Simulation summary

We ran HSE06 hybrid DFT on ordered Sr0.5Ca0.5Sn2Se3 [No. 12] (remark: doubtful: it includes the strain energy of another functional's geometry) and found that its CaSn2Se3–SrSn2Se3 mixing energy (Immm endmembers as reference) is -3.644 meV/atom.